tetragonal NpGa₃ [P4/mmm, No. 123]
functional: HSE06 hybrid DFT
remark: not the ground state
M_tot: 0.00 μB per formula unit